{"compound": "Ga3AlB2N6", "space_group": "P3m1, no. 156", "method": "rev-vdW-DF2", "conventional cell volume [Å³]": 116.8, "number of atoms in the cell": 12}
{"compound": "D0a Cu3Ti", "method": "HSE", "conventional cell volume [Å³]": 103.2, "number of formula units Z": 2}
{"compound": "Cu4ReTe3Se", "space_group": "Cm, no. 8", "method": "GGA-PBEsol", "conventional cell volume (Z = 2) [Å³]": 384.0, "volume per atom [Å³]": 21.34}
{"compound": "LaAlNb2O8", "space_group": "Cm, no. 8", "method": "MACE-MPA-0 (machine-learned potential)", "remark": "doubtful: it relaxed to a cell whose proportions differ from the given one's by over 8%", "conventional cell volume [Å³]": 357.8, "number of formula units Z": 2}
{"compound": "potassium hexafluoroaurate", "space_group": "R-3m, no. 166", "method": "CAM-B3LYP", "conventional cell volume (hexagonal axes, Z = 3) [Å³]": 371.1}
{"compound": "InGaAt6", "space_group": "C2, no. 5", "method": "r2SCAN+D3(BJ)", "conventional cell volume [Å³]": 659.5, "number of atoms in the cell": 16, "volume per atom [Å³]": 41.22}
{"compound": "TaAgCu", "space_group": "P4/nmm, no. 129", "method": "r²SCAN", "conventional cell volume (6 atoms) [Å³]": 94.43}
{"compound": "CaBaTi2O6", "space_group": "P4mm, no. 99", "method": "GGA-PBEsol", "conventional cell volume [Å³]": 120.1, "number of formula units Z": 1}
{"compound": "Li2CoF5", "space_group": "C2/c, no. 15", "method": "PBE+U", "conventional cell volume (Z = 4) [Å³]": 342.1}
{"compound": "HfZr2Pt2NiAl3", "space_group": "Amm2, no. 38", "method": "r2SCAN+rVV10", "conventional cell volume (18 atoms) [Å³]": 303.6}
{"compound": "ZrGe", "space_group": "Pnma", "method": "PET-OMat-S (machine-learned potential)", "conventional cell volume [Å³]": 152.6, "number of atoms in the cell": 8}
{"compound": "Ga7Sb5As2", "space_group": "R3m, no. 160", "method": "GGA-PBEsol", "conventional cell volume (hexagonal axes) [Å³]": 1128, "number of formula units Z": 3, "volume per atom [Å³]": 26.85}
{"compound": "Al2SbP", "space_group": "P-4m2, no. 115", "method": "PW91", "conventional cell volume [Å³]": 100.3, "number of formula units Z": 1}
{"compound": "Sc2ZrN3", "space_group": "I4/mmm, no. 139", "method": "SevenNet-l3i5 (machine-learned potential)", "conventional cell volume (Z = 2) [Å³]": 141.1, "volume per atom [Å³]": 11.76}
{"compound": "Mo7Al", "space_group": "Fm-3m, no. 225", "method": "r²SCAN", "conventional cell volume [Å³]": 503.2, "number of formula units Z": 4, "volume per atom [Å³]": 15.73}
{"compound": "rock-salt InN", "space_group": "Fm-3m", "method": "CHGNet 0.3.0 (machine-learned potential)", "conventional cell volume (Z = 4) [Å³]": 105.6}
{"compound": "TaNb4N5", "space_group": "P-6m2, no. 187", "method": "GGA-PBEsol", "conventional cell volume [Å³]": 106.5, "number of formula units Z": 1}
{"compound": "MgHgTe2", "space_group": "R3m", "method": "GGA-PBEsol", "conventional cell volume (hexagonal axes) [Å³]": 407.8, "number of atoms in the cell": 12}
{"compound": "SrMnO3", "space_group": "C2221", "method": "r2SCAN+U", "conventional cell volume [Å³]": 467.2, "number of atoms in the cell": 40}
{"compound": "MgTa3Ru4", "space_group": "Pmmm, no. 47", "method": "r²SCAN", "conventional cell volume (Z = 1) [Å³]": 123.4}
{"compound": "Pu2OCl3", "space_group": "C2/m, no. 12", "method": "r²SCAN", "conventional cell volume [Å³]": 588.0, "number of formula units Z": 4}
{"compound": "NaLiTi2H2F12", "space_group": "C2/c, no. 15", "method": "r²SCAN", "conventional cell volume [Å³]": 968.4, "number of formula units Z": 4, "volume per atom [Å³]": 13.45}
{"compound": "Lu2(BO3)F3", "space_group": "R32, no. 155", "method": "HSE", "conventional cell volume (hexagonal axes, Z = 3) [Å³]": 352.4, "volume per atom [Å³]": 13.05}
{"compound": "ScInO3", "space_group": "R3c", "method": "GGA-PBEsol", "conventional cell volume (hexagonal axes) [Å³]": 363.1, "number of formula units Z": 6}
{"compound": "Sr2MgS2Br2", "space_group": "I4/mmm", "method": "HSE", "conventional cell volume [Å³]": 379.1, "number of formula units Z": 2}
{"compound": "Cs7Co7O16", "space_group": "P-43m, no. 215", "method": "r2SCAN+U", "conventional cell volume (30 atoms) [Å³]": 604.8}
{"compound": "Cs2PbCl2Br2", "space_group": "I4/mmm, no. 139", "method": "r²SCAN", "conventional cell volume [Å³]": 579.8, "number of atoms in the cell": 14, "volume per atom [Å³]": 41.41}
{"compound": "ScCu4Sb2", "space_group": "P42/mnm, no. 136", "method": "r²SCAN", "conventional cell volume (14 atoms) [Å³]": 236.6}
{"compound": "HfSn3S6", "space_group": "R3m", "method": "r2SCAN+rVV10", "conventional cell volume (hexagonal axes) [Å³]": 709.5, "number of formula units Z": 3}
{"compound": "half-Heusler HfRhAs", "method": "LAK", "conventional cell volume (Z = 4) [Å³]": 227.0}
{"compound": "NaReN2", "space_group": "R-3m, no. 166", "method": "r²SCAN", "conventional cell volume (hexagonal axes, Z = 3) [Å³]": 129.2, "volume per atom [Å³]": 10.77}
{"compound": "CsFeF6", "space_group": "R-3m, no. 166", "method": "WC", "conventional cell volume (hexagonal axes) [Å³]": 421.5, "number of formula units Z": 3, "volume per atom [Å³]": 17.56}